Computed values

With r2SCAN, we obtain for La2ScIn in P4/mmm a unit cell volume of 117.9 Å³, a number of formula units Z of 1 and a volume per atom of 29.48 Å³.

Calculations on Al2GaLi3O6 in C2/m, No. 12 with PBEsol yield a volume of the conventional unit cell (24 atoms) of 200.1 Å³ and a volume per atom of 8.339 Å³.

With r²SCAN+U, we obtain for Mn2O7Tb2 pyrochlore a unit-cell volume of 983.8 Å³ and a number of formula units Z of 8.

Calculations on Zn3Sb2 in C2/m with PBEsol yield a volume of the unit cell (20 atoms) of 487.1 Å³.

Calculations on Au3Pt in I4/mmm, No. 139 with r2SCAN yield a unit-cell volume (8 atoms) of 135.3 Å³ and a volume per atom of 16.91 Å³.

Calculations on ClF4NSn2 in Pmmm, No. 47 with LDA yield a unit cell volume of 156.7 Å³, a number of atoms in the cell of 8 and a volume per atom of 19.59 Å³.

With PBE, we obtain for AsMgNa in P4/nmm, No. 129 a volume of the conventional unit cell (Z = 2) of 140.1 Å³.

With MACE-MPA-0 (machine-learned potential), we obtain for MgO3Zn2 in C2/m, No. 12 a unit cell volume (Z = 4) of 240.4 Å³.

With PBEsol, we obtain for ErFe2Si2 in I4/mmm, No. 139 a unit cell volume (10 atoms) of 144.0 Å³ and a volume per atom of 14.40 Å³.

With r²SCAN+D3(BJ), we obtain for P3S3O2 in I4/mmm a conventional cell volume (32 atoms) of 451.3 Å³.

Calculations on Ba24O40RhSn7 in I-4, No. 82 with r²SCANh yield a unit-cell volume (Z = 2) of 2729 Å³.

With r2SCAN, we obtain for AlMnSi2 in Cmc2_1, No. 36 a volume of the conventional unit cell of 209.3 Å³ and a number of formula units Z of 4.